Computed values

formula	symmetry	functional	result
trigonal Ba3 N4 O9 Si6	P3	r²SCAN	splitting of the top two valence bands 0.16 eV
hexagonal SrPdCu<sub>4</sub> intermetallic	P-6m2	r²SCAN	ΔH<sub>f</sub> -0.19 eV/atom
monoclinic MgGa<sub>6</sub>Al<sub>5</sub> intermetallic	C2/m	r²SCAN	ΔH<sub>f</sub> 0.07 eV/atom
RhSn	P63/mmc	r²SCAN	modulus of rigidity (G) 47.3 GPa; Young's modulus E 128 GPa; Poisson's ratio ν 0.36; theoretical density 9.66 g/cm3; bulk modulus 147 GPa; universal anisotropy index (5G_V/G<sub>R</sub> + K<sub>V</sub>/K<sub>R</sub> − 6) 3.4